DFT results

compound & symmetry & functional & remark & result \\
\hline
Pd$_{6}$Ca$_{9}$H$_{2}$ & R$\bar{3}$ & r2SCAN & - & volume of the unit cell (hexagonal axes, 51 atoms) 1155 Å³ \\
FeSi-type RuSi & P213 & PET-OMat-S (machine-learned potential) & - & volume of the unit cell (8 atoms) 106.0 Å³ \\
ZrCu$_{2}$SeS$_{2}$ & Pmma & r2SCAN & - & volume of the unit cell (12 atoms) 228.4 Å³ \\
Ag$_{2}$PtPd$_{3}$S$_{6}$ & P$\bar{3}$m1 & HSE06 & - & volume of the unit cell (Z = 1) 226.5 Å³; volume per atom 18.87 Å³ \\
UFe₂P₂ & P4/nmm & r2SCAN & doubtful: the cell isn't fully relaxed & volume of the unit cell 141.4 Å³; number of formula units Z 2 \\
SnTi$_{2}$Pb$_{3}$O$_{9}$ & Pm & MACE-MPA-0 (machine-learned potential) & - & volume of the unit cell (15 atoms) 220.7 Å³ \\
Ni$_{3}$PdFe$_{2}$Mn$_{2}$ & P4/mmm & r2SCAN & - & volume of the unit cell 99.31 Å³; number of atoms in the cell 8 \\
BiGaKH & P3m1 & PET-OMat-S (machine-learned potential) & - & volume of the unit cell (4 atoms) 109.0 Å³ \\
BeY$_{2}$B$_{3}$ & Pmm2 & r2SCAN & - & volume of the unit cell 79.08 Å³; number of atoms in the cell 6; volume per atom 13.18 Å³ \\
Co$_{2}$Ca$_{2}$O$_{5}$ & Pbcm & r2SCAN+U & - & volume of the unit cell (Z = 8) 855.4 Å³ \\
WSr$_{3}$Se$_{6}$ & C2/m & r2SCAN & - & volume of the unit cell (Z = 2) 586.9 Å³; volume per atom 29.34 Å³ \\
Al2NP & R3m & PBE0 & - & volume of the unit cell (hexagonal axes, Z = 6) 359.3 Å³ \\
BeZnO$_{2}$ & I$\bar{4}$2d & vdW-DF3-opt2 & - & volume of the unit cell (16 atoms) 145.3 Å³ \\
Cu3AuPd6 & C2 & r2SCAN & - & volume of the unit cell 286.4 Å³; number of formula units Z 2 \\
Co$_{3}$Mg$_{2}$Li$_{3}$O$_{8}$ & R$\bar{3}$m & r2SCAN+rVV10 & - & volume of the unit cell (hexagonal axes, Z = 3) 394.6 Å³ \\
YGaCl & P-3m1 & r2SCAN+rVV10 & - & volume of the unit cell (6 atoms) 143.1 Å³ \\
ordered Mg$_{0.25}$Zn$_{0.75}$O & Cm & rigid-ion Morse (force field) & - & volume of the unit cell 187.8 Å³; number of atoms in the cell 16; volume per atom 11.73 Å³ \\
Ba2HfZrO6 & P4/mmm & PBE & - & volume of the unit cell 149.4 Å³; number of atoms in the cell 10 \\
Hg2STe & Pmc21 & PET-OMat-S (machine-learned potential) & - & volume of the unit cell 253.6 Å³; number of formula units Z 2; volume per atom 31.71 Å³ \\
Sn$_{3}$Au & I$\bar{4}$2m & r2SCAN+rVV10 & - & volume of the unit cell (32 atoms) 781.1 Å³ \\
Ni$_{5}$PdFe$_{2}$Mn$_{2}$ & Pmmm & PBEsol & - & volume of the unit cell 113.9 Å³; number of formula units Z 1 \\
Hg2ZnSe3 & Imm2 & r2SCAN & - & volume of the unit cell (Z = 2) 324.5 Å³ \\
Hf3Zr3CoTe2 & P-62m & r2SCAN+rVV10 & - & volume of the unit cell 184.6 Å³; number of formula units Z 1 \\
F6 Ni1 Si1 & No. 123 & rev-vdW-DF2 & - & volume of the unit cell 117.5 Å³; number of formula units Z 1; volume per atom 14.69 Å³ \\